Zr6FeSe2 (Pnnm) / r2SCAN / conventional cell volume 729.7 Å³ / number of atoms in the cell 36
tetragonal Ca₃Mn₂O₇ / CHGNet 0.3.0 (machine-learned potential) (remark: not the ground state) / conventional cell volume (24 atoms) 278.7 Å³
tetragonal Ti₂TaZrN₄ (I4/mmm) / r2SCAN / conventional cell volume 167.8 Å³ / number of formula units Z 2 / volume per atom 10.49 Å³
monoclinic AsIF₈ (C2/c) / r2SCAN+rVV10 / conventional cell volume 620.8 Å³ / number of atoms in the cell 40
tetragonal Ti₂TaPb (P4/mmm) / PBEsol / conventional cell volume (4 atoms) 72.83 Å³ / volume per atom 18.21 Å³
orthorhombic ZrNb₂Co₄Ge₄ (Immm) / HSE06 / conventional cell volume (Z = 2) 305.2 Å³
hexagonal VTaCB (P6̄m2) / PBEsol / conventional cell volume (4 atoms) 49.33 Å³ / volume per atom 12.33 Å³
trigonal ZnAl₂SnO₆ (P3̄m1) / r2SCAN+D3(BJ) / conventional cell volume (10 atoms) 110.8 Å³
MgSn5O6 (P4mm) / SevenNet-0+D3(BJ) (machine-learned potential) / conventional cell volume (12 atoms) 209.8 Å³
monoclinic Ga₃BN₂P₂ (Pm) / revM06 / conventional cell volume (8 atoms) 107.9 Å³ / volume per atom 13.49 Å³
monoclinic FeCo₂ZnC (C2/m) / r2SCAN / conventional cell volume (10 atoms) 108.5 Å³ / volume per atom 10.85 Å³
orthorhombic CaIrS₃ (Cmcm) / PBE / conventional cell volume (Z = 4) 377.4 Å³
tetragonal MnFeNi₂ (I4̄m2) / MACE-MPA-0 (machine-learned potential) / conventional cell volume (8 atoms) 93.12 Å³
Mg4RhAg (P4/mmm) / PET-OMAD-S (machine-learned potential) / conventional cell volume (Z = 1) 106.3 Å³ / volume per atom 17.72 Å³
tetragonal CaTiO3 (I4/mcm) / rigid-ion Morse (force field) / conventional cell volume (Z = 4) 225.7 Å³
SnGe2Si5 (R3m) / MS2 / conventional cell volume (hexagonal axes) 537.5 Å³ / number of atoms in the cell 24
monoclinic Li₂Nb₃O₃ (Cm) / r2SCAN / conventional cell volume 1607 Å³ / number of formula units Z 18 / volume per atom 11.16 Å³
trigonal Al₂NP (P3̄m1) / rVV10 / conventional cell volume 48.62 Å³ / number of atoms in the cell 4
hexagonal Ba₃Mg₃In₂Ga (P6̄2m) / r2SCAN / conventional cell volume 294.6 Å³ / number of atoms in the cell 9 / volume per atom 32.73 Å³
AlInB6N6P2 (C2) / rev-vdW-DF2 / conventional cell volume 722.1 Å³ / number of formula units Z 2
trigonal Zn₂SSe (P3m1) / PET-OMat-S (machine-learned potential) / conventional cell volume (4 atoms) 87.60 Å³ / volume per atom 21.90 Å³
TaMo3 (Fm-3m) / PBEsol / conventional cell volume (16 atoms) 253.1 Å³
monoclinic Mg₃In₂GeO₈ (Cm) / SevenNet-0 (machine-learned potential) / conventional cell volume (28 atoms) 339.9 Å³
cubic strontium copper tungstate (Fm3̄m) / PET-OMAD-S (machine-learned potential) / conventional cell volume 490.6 Å³ / number of formula units Z 4